Simulation summary

Formula & Space group & Case & Functional & Remark & m$_e$* [m₀] \\
\hline
Ca3Sb2S4Te2 & R-3m & - & LDA & - & 0.19 \\
LaLuO3 & P2/m & 1 + 1 superlattice & PBEsol & - & 0.54 \\
LiLuNiSn & F-43m & - & r2SCAN & - & 0.72 \\
NaHSe & Cc, #9 & - & r2SCAN & doubtful: it relaxed to a cell whose proportions differ from the given one's by over 8% & 0.38 \\